Computed values

At the PBEsol level, SrSc2HfO6 [R3] (remark: without LO-TO splitting) shows a highest phonon wavenumber at q = 0 (without LO–TO splitting) of 673 cm^-1.
At the r²SCAN+D3(BJ) level, GaSbSeTe<sub>2</sub> [#12] (remark: without LO-TO splitting) shows a highest phonon wavenumber at q = 0 (without LO–TO splitting) of 261 cm^-1.
At the r2SCAN level, IrRuF<sub>6</sub> [#148] (remark: without LO-TO splitting) shows a highest phonon wavenumber at q = 0 (without LO–TO splitting) of 551 cm^-1.
At the SevenNet-l3i5+D3(BJ) (machine-learned potential) level, AlInS<sub>3</sub> [#36] (remark: without LO-TO splitting) shows a highest phonon wavenumber at q = 0 (without LO–TO splitting) of 457 cm^-1.
At the PBEsol level, Bi<sub>2</sub>Al<sub>3</sub>AgTe<sub>2</sub> [#115] (remark: without LO-TO splitting) shows a highest phonon wavenumber at q = 0 (without LO–TO splitting) of 321 cm^-1.
According to r²SCAN+D3(BJ), C<sub>2</sub>H<sub>6</sub>Cl<sub>2</sub>SO [#4] (remark: without LO-TO splitting) has a highest phonon wavenumber at q = 0 (without LO–TO splitting) of 3176 cm^-1.
According to MACE-MPA-0 (machine-learned potential), Zr<sub>3</sub>Ca<sub>4</sub>O<sub>10</sub> [#139] (remark: without LO-TO splitting) has a highest phonon wavenumber at q = 0 (without LO–TO splitting) of 793 cm^-1.
At the PET-OMAD-S (machine-learned potential) level, a sheet of ZnCl2 (remark: without LO-TO splitting) shows a highest phonon wavenumber at q = 0 (without LO–TO splitting) of 268 cm^-1.